r2SCAN+U gives ordered Sr0.75Ca1.25MnFeO6 (Cm, monoclinic) an energy above hull of 33 meV/atom, a states at Fermi level of 0.10 per eV per atom, an unenhanced Sommerfeld coefficient of 2.4 mJ/(mol K²) and a density of 4.94 g/cm³.
r2SCAN gives ZrNi3Si2 (P6/mmm, hexagonal) an energy above hull of 76 meV/atom, a cohesive energy of 5.52 eV/atom, a states at Fermi level of 0.34 per eV per atom, an unenhanced Sommerfeld coefficient of 4.86 mJ/(mol K²) and a density of 6.94 g/cm³.
r2SCAN gives Sr3Ir4Al4 (I-43m) an energy above hull of 79 meV/atom, a cohesive energy of 5.06 eV/atom, a states at Fermi level of 0.48 per eV per atom, an unenhanced Sommerfeld coefficient of 12.3 mJ/(mol K²), a density of 8.12 g/cm³ and a formation energy with spin-orbit coupling of -0.664 eV/atom.
r2SCAN gives Pu2H2TeSe (P-3m1, trigonal) an energy above hull of 12 meV/atom, a cohesive energy of 3.94 eV/atom, a states at Fermi level of 0.35 per eV per atom, an unenhanced Sommerfeld coefficient of 4.92 mJ/(mol K²), a density of 10.05 g/cm³ and a formation energy with spin-orbit coupling of -1.265 eV/atom.
r2SCAN+rVV10 gives NbSeS (P-3m1, trigonal) an energy above hull of 11 meV/atom, a cohesive energy of 5.30 eV/atom, a states at Fermi level of 0.39 per eV per atom, an unenhanced Sommerfeld coefficient of 2.73 mJ/(mol K²) and a density of 5.38 g/cm³.
r2SCAN+rVV10 gives GaCr3Te6 (P3m1, trigonal) an energy above hull of 16 meV/atom, a cohesive energy of 3.35 eV/atom, a states at Fermi level of 0.24 per eV per atom, an unenhanced Sommerfeld coefficient of 5.6 mJ/(mol K²), a density of 6.04 g/cm³ and a formation energy with spin-orbit coupling of -0.418 eV/atom.
r2SCAN gives TiMoB2 (Pmc2_1, orthorhombic) an energy above hull of 7 meV/atom, a cohesive energy of 6.53 eV/atom, a states at Fermi level of 0.16 per eV per atom, an unenhanced Sommerfeld coefficient of 1.48 mJ/(mol K²) and a density of 6.68 g/cm³.
r2SCAN gives Hf2Co2PdAl5 (P4/mbm) an energy above hull of 82 meV/atom, a cohesive energy of 4.97 eV/atom, a states at Fermi level of 0.34 per eV per atom, an unenhanced Sommerfeld coefficient of 8.0 mJ/(mol K²), a density of 7.87 g/cm³ and a formation energy with spin-orbit coupling of -0.546 eV/atom.
r2SCAN gives SrYZn2 (P4/mmm, tetragonal) an energy above hull of 113 meV/atom, a cohesive energy of 2.44 eV/atom, a states at Fermi level of 0.56 per eV per atom, an unenhanced Sommerfeld coefficient of 5.24 mJ/(mol K²) and a density of 5.04 g/cm³.
r2SCAN+rVV10 gives SrSn4Se8 (R-3m, rhombohedral) an energy above hull of 84 meV/atom, a cohesive energy of 3.54 eV/atom, a states at Fermi level of 0.40 per eV per atom, an unenhanced Sommerfeld coefficient of 12.3 mJ/(mol K²), a density of 5.01 g/cm³ and a formation energy with spin-orbit coupling of -0.659 eV/atom.
r2SCAN predicts that La5Pb3 (P6_3/mcm, hexagonal) has an energy above hull of 0.0 meV/atom, a cohesive energy of 4.26 eV/atom, a states at Fermi level of 0.51 per eV per atom, an unenhanced Sommerfeld coefficient of 9.68 mJ/(mol K²), a density of 7.68 g/cm³ and a formation energy with spin-orbit coupling of -0.770 eV/atom. Experiment gives it a formation enthalpy of -575.7 kJ/mol (direct isoperibol calorimetry).
r2SCAN predicts that Nb5Ru6In (P2/m) has an energy above hull of 64 meV/atom, a cohesive energy of 6.29 eV/atom, a states at Fermi level of 0.82 per eV per atom, an unenhanced Sommerfeld coefficient of 23.2 mJ/(mol K²) and a density of 10.34 g/cm³.
r2SCAN gives VMnFeGa (F-43m) an energy above hull of 49 meV/atom, a cohesive energy of 4.05 eV/atom, a states at Fermi level of 0.77 per eV per atom, an unenhanced Sommerfeld coefficient of 7.28 mJ/(mol K²) and a density of 7.22 g/cm³.
r2SCAN+U gives AgBiCuO4 (Imma) an energy above hull of 61 meV/atom, a states at Fermi level of 0.07 per eV per atom, an unenhanced Sommerfeld coefficient of 1.19 mJ/(mol K²), a density of 7.72 g/cm³ and a formation energy with spin-orbit coupling of -0.685 eV/atom.
r2SCAN gives ZnHf4N3 (P63/mmc) an energy above hull of 62 meV/atom, a cohesive energy of 6.63 eV/atom, a states at Fermi level of 0.32 per eV per atom, an unenhanced Sommerfeld coefficient of 6.08 mJ/(mol K²), a density of 12.61 g/cm³ and a formation energy with spin-orbit coupling of -1.462 eV/atom.
r2SCAN gives Hf4NbN5 (I4/m, tetragonal) an energy above hull of 47 meV/atom, a cohesive energy of 7.34 eV/atom, a states at Fermi level of 0.22 per eV per atom, an unenhanced Sommerfeld coefficient of 5.3 mJ/(mol K²), a density of 12.72 g/cm³ and a formation energy with spin-orbit coupling of -1.750 eV/atom.